DFT results

Mg₂O₈Pd₃ in C2/m by DFT (r2SCAN) → average Bader volume of Mg 5.2 Å3, average Bader volume of Pd 10.9 Å3, average Bader volume of O 13.0 Å3
C₃H₅KO₄ in P2₁/c by r²SCAN+rVV10 → average Bader volume of K 19.5 Å3, average Bader volume of H 4.4 Å3, average Bader volume of C 6.0 Å3, average Bader volume of O 16.0 Å3